DFT results

At the DFT-r2SCAN level, monoclinic WNi2Rh2 (C2/m) shows a nearest-neighbour spacing d(Ni–Ni) of 2.54 Å, a NN W–Ni separation of 2.58 Å and a nearest-neighbour spacing d(Rh–Rh) of 2.60 Å.
According to DFT-r2SCAN, monoclinic La6IrPt5 (C2/m) has a NN La–Ir separation of 2.92 Å and a NN La–Pt separation of 2.99 Å.
According to DFT-r2SCAN, CaRh4In (F-43m) has a nearest-neighbour spacing d(Rh–Rh) of 2.61 Å, a NN Ca–Rh separation of 3.07 Å and a NN Rh–In separation of 3.07 Å.
At the DFT-r2SCAN level, monoclinic Sc3Mg2Ga4 (C2/m) shows a nearest-neighbour spacing d(Ga–Ga) of 2.57 Å, a NN Mg–Ga separation of 2.61 Å and a NN Sc–Ga separation of 2.94 Å.
At the DFT-r2SCAN level, monoclinic CaAg2IrF8 (P2/m) shows a NN Ir–F separation of 1.94 Å, a NN Ca–F separation of 2.25 Å and a NN Ag–F separation of 2.33 Å.
At the r2SCAN+rVV10 level, monoclinic RuAgSb6 (C2/m) shows a NN Ru–Sb separation of 2.61 Å and a NN Ag–Sb separation of 2.74 Å.
According to DFT-r2SCAN, Ca2Zn4Ga3Si (P-4m2) has a NN Zn–Ga separation of 2.45 Å, a NN Zn–Si separation of 2.55 Å and a NN Ca–Ga separation of 3.16 Å.
According to DFT-r2SCAN, orthorhombic SrIn2Ga (Amm2) has a nearest-neighbour spacing d(Ga–Ga) of 2.81 Å, a NN In–Ga separation of 2.86 Å, a nearest-neighbour spacing d(In–In) of 2.98 Å, a NN Sr–In separation of 3.29 Å and a NN Sr–Ga separation of 3.35 Å.
According to r2SCAN+rVV10, monoclinic BaGa2I8 (C2/m) has a NN Ga–I separation of 2.55 Å and a NN Ba–I separation of 3.44 Å.
At the DFT-r2SCAN level, monoclinic Ba3Ag2Ga2 (C2/m) shows a nearest-neighbour spacing d(Ga–Ga) of 2.56 Å, a NN Ag–Ga separation of 2.87 Å, a NN Ba–Ag separation of 3.36 Å and a NN Ba–Ga separation of 3.44 Å.
According to r2SCAN+rVV10, tetragonal Rb4AuBrCl2 (I4/mmm) has a NN Rb–Au separation of 3.35 Å, a NN Rb–Br separation of 3.35 Å and a NN Rb–Cl separation of 3.35 Å.
According to DFT-r2SCAN, tetragonal Y2Ni3PdGa4 (P-4m2) has a NN Ni–Ga separation of 2.34 Å, a NN Pd–Ga separation of 2.47 Å and a NN Y–Ni separation of 3.03 Å.
At the r2SCAN+U level, Li4MnO4 (P-1) shows a NN Mn–O separation of 1.79 Å and a NN Li–O separation of 1.90 Å.
At the DFT-r2SCAN level, cubic ScAu2Sn (Fm-3m) shows a NN Au–Sn separation of 2.94 Å and a NN Sc–Au separation of 2.94 Å.
At the DFT-r2SCAN level, orthorhombic ordered Sr1.5Ca1.5Pd2 (Amm2) shows a nearest-neighbour spacing d(Pd–Pd) of 2.78 Å, a NN Ca–Pd separation of 3.09 Å and a NN Sr–Pd separation of 3.09 Å.
According to r2SCAN+rVV10, monoclinic C12H12N6O8 (P2_1/c) has a NN H–N separation of 1.03 Å, a NN C–H separation of 1.08 Å, a NN C–O separation of 1.22 Å and a NN O–N separation of 1.29 Å.